| Formula | Symmetry | Case | Functional | Result |
|---|---|---|---|---|
| YCoZn4 | #216 | - | PBEsol | cell volume per atom 14.9 Å^3/atom |
| Pb(OH)Cl (lead hydroxide chloride) | #12 | - | r2SCAN+rVV10 | lead phonon band centre 72 cm-1; oxygen phonon band centre 369 cm-1; hydrogen phonon band centre 1594 cm-1; chlorine phonon band centre 120 cm-1 |
| Li2BiSbO6 | #146 | - | r²SCAN | cell volume per atom 11.9 Å^3/atom |
| CdAlSbS | #160 | p-type carriers | HSE06 + SOC | maximum S²σ/τ at room temperature 3.8 ×10¹⁰ W/(m K² s); maximum S²σ/τ at 600 K 10 ×10¹⁰ W/(m K² s); maximum S²σ/τ at 900 K 20 ×10¹⁰ W/(m K² s) |